First-principles data

derived from r2SCAN, and from the RPA on the lowest face (on RPBE's orbitals, with r2SCAN's relaxation) predicts that SrZn$_{2}$Sb$_{2}$ [P-3m1] has a shear modulus–atomic spacing product normalised to the RPA surface energy γ$_{RPA}$ of 15.1.